{"compound": "Mg5AgSn4", "space_group": "P4/mmm", "method": "r²SCAN", "volume of the conventional unit cell (10 atoms) [Å³]": 224.3}
{"compound": "MgTaO3", "space_group": "P21/c", "method": "r²SCAN", "volume of the conventional unit cell [Å³]": 880.0, "number of atoms in the cell": 80}
{"compound": "TiNi2Si", "space_group": "Fm-3m", "method": "HSE", "volume of the conventional unit cell [Å³]": 189.3, "number of formula units Z": 4}
{"compound": "Th3N4", "space_group": "R-3m", "method": "r²SCAN", "volume of the conventional unit cell (hexagonal axes) [Å³]": 357.2, "number of atoms in the cell": 21, "volume per atom [Å³]": 17.01}
{"compound": "In5GaAlP7", "space_group": "R3m", "method": "GGA-PBEsol", "volume of the conventional unit cell (hexagonal axes, 42 atoms) [Å³]": 1003}
{"compound": "Ba4Au2BiP", "space_group": "Pmmm", "method": "GGA-PBEsol", "volume of the conventional unit cell [Å³]": 251.8, "number of formula units Z": 1}
{"compound": "Nb2VAl3", "space_group": "C2/m", "method": "GGA-PBEsol", "volume of the conventional unit cell (12 atoms) [Å³]": 186.9}
{"compound": "Rb2Ni9In8Ga3", "space_group": "R-3m", "method": "r²SCAN+rVV10", "volume of the conventional unit cell (hexagonal axes, 66 atoms) [Å³]": 1296}
{"compound": "Hf2IrPtCu2Al2", "space_group": "Fmm2", "method": "PET-MAD-S 1.6 (machine-learned potential)", "volume of the conventional unit cell (64 atoms) [Å³]": 998.1, "volume per atom [Å³]": 15.60}
{"compound": "Hf4VS8Te2", "space_group": "P3m1", "method": "rVV10", "volume of the conventional unit cell (15 atoms) [Å³]": 353.1, "volume per atom [Å³]": 23.54}
{"compound": "rock-salt TiO", "method": "MS0", "volume of the conventional unit cell (8 atoms) [Å³]": 77.86}
{"compound": "PdSi", "space_group": "F-43m", "method": "PET-OMat-S (machine-learned potential)", "volume of the conventional unit cell [Å³]": 162.0, "number of formula units Z": 4}
{"compound": "NbIr", "space_group": "P4/mmm", "method": "DFT-LDA", "volume of the conventional unit cell (2 atoms) [Å³]": 30.58}
{"compound": "NbV", "space_group": "Pm-3m", "method": "DFT-LDA", "volume of the conventional unit cell [Å³]": 29.80, "number of formula units Z": 1}
{"compound": "TeCrO6", "space_group": "Pm", "method": "PBE+D3(BJ)", "volume of the conventional unit cell (8 atoms) [Å³]": 115.8}
{"compound": "Li2CaHg", "space_group": "Fm-3m", "method": "r²SCAN+rVV10", "volume of the conventional unit cell (Z = 4) [Å³]": 334.2}
{"compound": "Nb2Ni", "space_group": "I4/mcm", "method": "MS-PBEl", "volume of the conventional unit cell (Z = 4) [Å³]": 185.3}
{"compound": "Cs2NaIrF6", "space_group": "P-3m1", "method": "r²SCAN+rVV10", "volume of the conventional unit cell [Å³]": 182.8, "number of atoms in the cell": 10}
{"compound": "TiCrC", "space_group": "P3m1", "method": "GGA-PBE", "volume of the conventional unit cell [Å³]": 33.88, "number of formula units Z": 1}
{"compound": "Sc2InAlN4", "space_group": "P2/m", "method": "PET-MAD-S 1.6 (machine-learned potential)", "volume of the conventional unit cell [Å³]": 87.11, "number of formula units Z": 1}
{"compound": "AuGeAs2", "space_group": "I-42d", "method": "r²SCAN", "volume of the conventional unit cell (16 atoms) [Å³]": 379.7}
{"compound": "AlGaAs2", "space_group": "Pm", "method": "SevenNet-l3i5 (machine-learned potential)", "volume of the conventional unit cell [Å³]": 379.8, "number of atoms in the cell": 16}
{"compound": "LaRu2Ga2", "space_group": "I4/mmm", "method": "r²SCAN+SOC", "volume of the conventional unit cell (Z = 2) [Å³]": 188.2}
{"compound": "RuCo4Ag3", "space_group": "P1", "method": "r²SCAN", "remark": "doubtful: it relaxed to a cell whose proportions differ from the given one's by over 8%", "volume of the conventional unit cell [Å³]": 111.0, "number of formula units Z": 1, "volume per atom [Å³]": 13.88}